Simulation summary

## (010) monoclinic Cs2PbSbH surface (space group P2_1/m), 7.0-Å-thick slab
hybrid DFT (HSE06) results
calculated smallest direct gap: 1.419 eV

## monoclinic Cs2CaCd2Se4 (space group C2/m), (010) in-plane biaxial strain of -3%, no out-of-plane cell relaxation
hybrid DFT (HSE06) results
calculated smallest direct gap: 2.497 eV

## pyrite-type SiN2, (001) in-plane biaxial strain of +2.4%, no out-of-plane cell relaxation
DFT (LDA) results
calculated smallest direct gap: 5.589 eV

## zinc-blende aluminum phosphide (space group F-43m), +3.6% strain applied along the [111] axis
LC-ωPBE results
calculated smallest direct gap: 8.525 eV
lab value: unstrained AlP (zincblende, F-43m): smallest direct gap 3.62 eV (298 K)

## monoclinic C14H8Se2 (space group P2_1/c), in the C14H8S2 lattice
evGW0@r²SCAN results
calculated smallest direct gap: 4.108 eV

## monoclinic Rb2K2AgAuSb2 (space group Pm)
revM11 results
calculated smallest direct gap: 5.702 eV

## monoclinic Sn5CdSe6 (space group C2/m)
hybrid DFT (HSE06) results
calculated smallest direct gap: 0.413 eV

## orthorhombic Al5As4Sb (space group Imm2), biaxial ε_∥ = +2.4%, (001) plane
r²SCAN50 results
calculated smallest direct gap: 3.632 eV

## orthorhombic zinc metatitanate (ZnTiO3) (space group Cmc2_1)
SOGGA results
calculated smallest direct gap: 2.471 eV
lab value: ZnTiO3 (R-3): band gap 3.1 eV

## cubic Ba2ZnSeO6 (space group Fm-3m), (001) in-plane biaxial strain of +2.4%, no out-of-plane cell relaxation
hybrid DFT (HSE06) results
calculated smallest direct gap: 1.130 eV
strain energy per atom: 10.50 meV atom⁻¹
average in-plane stress (tensile positive): 5.417 GPa

## (100) monoclinic ScCuSSe surface (space group C2/m), 12.4-Å-thick slab
HSEsol results
calculated smallest direct gap: 1.670 eV

## rhombohedral SnGeSSe (space group R3m)
SCAN+rVV10 results
calculated smallest direct gap: 0.355 eV

## trigonal Cd5HgS4Te2 (space group P3m1)
HISS results
calculated smallest direct gap: 0.743 eV
hole effective mass (harmonic mean over directions): 0.329 m₀

## orthorhombic Cu2GeS2Se (space group Imm2)
hybrid DFT (HSE06) results
remark: doubtful
calculated smallest direct gap: 0.692 eV

## trigonal Ga3AlPAs3 (space group P3m1), biaxial ε_∥ = +2%, (10-10) plane
PBEsol+SOC results
calculated smallest direct gap: 0.551 eV

## rhombohedral TlGaF6 (space group R-3), biaxial ε_∥ = +1.5%, (0001) plane
TASK results
calculated smallest direct gap: 4.566 eV

## monoclinic Cs2HfCl4Br2 (space group C2/m)
hybrid DFT (HSE06) results
calculated smallest direct gap: 5.091 eV

## orthorhombic GaAl2B2P4N (space group Imm2)
hybrid DFT (HSE06) results
calculated smallest direct gap: 1.416 eV

## trigonal silver indium sulfide (AgInS2) (space group P3m1)
r²SCAN-L results
calculated smallest direct gap: 1.250 eV
lab value: AgInS2 (chalcopyrite, I-42d): band gap 1.9 eV (298 K, low-temperature form)

## cubic hafnium oxysulfide (HfOS) (space group P2_13), uniaxial ε_[001] = +3%, ε_⊥ = 0
HSE06@PBE results
calculated smallest direct gap: 4.814 eV

## tetragonal InBN2 (space group I-42d)
evGW0@r²SCAN results
calculated smallest direct gap: 3.044 eV

## monoclinic Sr2ThLi2S5 (space group C2/m)
hybrid DFT (HSE06) results
calculated smallest direct gap: 2.755 eV

## Sn2PtS6 (space group P-3m1)
DFT (LDA) results
calculated smallest direct gap: 1.404 eV

## Sn3Si3N8 (space group C2), +1% uniaxial strain along [001]
DFT (r2SCAN) results
calculated smallest direct gap: 1.927 eV